- trigonal W18MoS35 (space group P3m1): r2SCAN+rVV10 (remark: the magnetic order is undecided) total spin moment per formula unit 2.00 μB
- EuMn7O12 (space group Im-3): r2SCAN+U total spin moment per formula unit 34.0 μB
- monoclinic Co2PtNi2 (space group C2/m): HSE total spin moment per formula unit 6.31 μB
- Th2Se3 (space group Pnma): r²SCAN (remark: the magnetic order is undecided) total spin moment per formula unit 0.27 μB
- orthorhombic Fe3Ni5Al (space group Cmmm): r²SCAN total spin moment per formula unit 11.42 μB
- tetragonal Cr2Co8In5Ga (space group I4/mmm): GGA-PBEsol (remark: another spin order may be lower) total spin moment per formula unit 7.32 μB
- tetragonal Fe3Pt4Ni (space group I4/mmm): r²SCAN (remark: another spin order may be lower) total spin moment per formula unit 12.22 μB
- monoclinic TlMn4SbO9 (space group C2/m): r²SCAN (remark: another spin order may be lower) total spin moment per formula unit 14.00 μB
- orthorhombic MgTe2O5 (space group Pnma): HSEsol total spin moment per formula unit 0.00 μB
- tetragonal Mn2FeZn (space group P4/mmm): LDA total spin moment per formula unit 5.76 μB
- tetragonal Ti2Hf2VN5 (space group I4mm): LAK (remark: another spin order may be lower) total spin moment per formula unit 1.79 μB
- Li2Cd3SiSb4 (space group I-42m): r²SCAN total spin moment per formula unit 0.00 μB